HfTeSe (space group C2/m) was studied in HSEsol (remark: doubtful: it includes the strain energy of another functional's geometry), where its E_mix (ref. HfSe2 and HfTe2, both P-3m1) equals 3.081 meV/atom.